Calculated properties

Y2Pd6H (Fm-3m, cubic)
functional: r²SCAN
volume of the conventional unit cell (Z = 4): 555.5 Å³

InGaBAl3P6 (Cm, monoclinic)
functional: GFN1-xTB (tight binding)
volume of the conventional unit cell: 495.4 Å³
number of formula units Z: 2

La2O3 (lanthanum oxide) (Pbcn, orthorhombic)
functional: r²SCAN
volume of the conventional unit cell (Z = 4): 345.0 Å³

KNaAsH (P3m1, trigonal)
functional: vdW-DF2
volume of the conventional unit cell (Z = 1): 104.8 Å³

Hf2(CN2)F6 (P4/mbm, tetragonal)
functional: r²SCAN
volume of the conventional unit cell: 671.4 Å³
number of formula units Z: 4

CuCoAl (P-62m, hexagonal)
functional: r²SCAN
remark: doubtful
volume of the conventional unit cell: 108.7 Å³
number of atoms in the cell: 9

Ca2CdI2Br4 (C2/m, monoclinic)
functional: rVV10
volume of the conventional unit cell: 612.4 Å³
number of atoms in the cell: 18

ScIr2Al (Fm-3m, cubic)
functional: PET-MAD-S 1.6 (machine-learned potential)
volume of the conventional unit cell (Z = 4): 241.2 Å³
volume per atom: 15.07 Å³